{"compound": "Cu₃In₃Ta₂S₈", "space_group": "C2, #5", "method": "DFT-r2SCAN", "energy spacing of the two uppermost valence bands [eV]": 0.17}
{"compound": "BaCaGeSe₄", "space_group": "P2₁/m, #11", "method": "r2SCAN+rVV10", "energy spacing of the two uppermost valence bands [eV]": 0.22}
{"compound": "C₃H₁₁N₆O₃PS₂", "space_group": "P-1, #2", "method": "r2SCAN+rVV10", "energy spacing of the two uppermost valence bands [eV]": 0.01}
{"compound": "CsAuI₄O₁₂", "space_group": "P-1, #2", "method": "DFT-r2SCAN", "energy spacing of the two uppermost valence bands [eV]": 0.00}
{"compound": "Li₂Si₂O₅", "space_group": "Ccc2, #37", "method": "DFT-r2SCAN", "energy spacing of the two uppermost valence bands [eV]": 0.00}
{"compound": "Rb₃KMg₂Cl₈", "space_group": "P-3m1, #164", "method": "r2SCAN+rVV10", "energy spacing of the two uppermost valence bands [eV]": 0.00}
{"compound": "Pm₂(CN₂)S₂", "space_group": "C2/m, #12", "method": "DFT-r2SCAN", "energy spacing of the two uppermost valence bands [eV]": 0.11}
{"compound": "ZnPtTeO₆", "space_group": "P-31c, #163", "method": "DFT-r2SCAN", "energy spacing of the two uppermost valence bands [eV]": 0.00}
{"compound": "SrYCuSeS₂", "space_group": "Cmcm, #63", "method": "DFT-r2SCAN", "energy spacing of the two uppermost valence bands [eV]": 0.00}
{"compound": "NaTl₃In₂Br₆", "space_group": "C2/m, #12", "method": "r2SCAN+rVV10", "energy spacing of the two uppermost valence bands [eV]": 0.20}
{"compound": "C₂₀H₁₄F₂N₂", "space_group": "P2₁/c, #14", "method": "r2SCAN+rVV10", "energy spacing of the two uppermost valence bands [eV]": 0.00}
{"compound": "Hf₁₅SiO₃₂", "space_group": "P1, #1", "method": "DFT-r2SCAN", "energy spacing of the two uppermost valence bands [eV]": 0.07}
{"compound": "Cs₃Pr₂PmS₆", "space_group": "C2/m, #12", "method": "r2SCAN+rVV10", "energy spacing of the two uppermost valence bands [eV]": 0.00}
{"compound": "C₅H₆N₄O", "space_group": "P2₁/c, #14", "method": "r2SCAN+rVV10", "energy spacing of the two uppermost valence bands [eV]": 0.00}
{"compound": "Rb₂Mg₃O₄", "space_group": "C2/c, #15", "method": "DFT-r2SCAN", "energy spacing of the two uppermost valence bands [eV]": 0.00}
{"compound": "MgCdTeSe", "space_group": "I2₁2₁2₁, #24", "method": "r2SCAN+rVV10", "energy spacing of the two uppermost valence bands [eV]": 0.00}